First-principles data

Formula; Space group; Theory; CIE L*; a*; b* value; Chroma C*
ZnPdRh2O6; Cmmm, No. 65; r2SCAN; 62; -6; -4; 7
BaRh2InGa; P4/nmm; r2SCAN; 79; 2; 1; 2
LaNiSi3; I4mm, No. 107; r2SCAN; 79; 0.00; 1; 1
Er2Rh3Ge; R-3m; r2SCAN; 81; 1; 2; 2
Co3Pd; I4/mmm; r2SCAN; 84; 3; -1; 3
LaPt2Sn; P6_3/mmc, No. 194; r2SCAN; 67; 9; -2; 9
BaIr2; P6/mmm; r2SCAN; 74; -3; 1; 3
Zr4NbC4; I4/m, No. 87; r2SCAN; 72; 3; 5; 5
Na2Au2Zn; Immm, No. 71; r2SCAN; 83; 5; 2; 5
PbY2O2; I4/mmm, No. 139; r2SCAN; 70; 29; 31; 42
Zr6CN2; P-31m, No. 162; r2SCAN; 72; 2; 5; 5
ScAu3Zn2; P-3m1; r2SCAN; 83; 1; 7; 7